Simulation summary

Formula; Symmetry; Functional; Product of resistivity and electron mean free path along the least favourable axis [×10⁻¹⁶ Ω m²]; Transport spin polarization [%]
Zn9Hf2Y; R-3m, no. 166; DFT (r2SCAN); 14.9; -1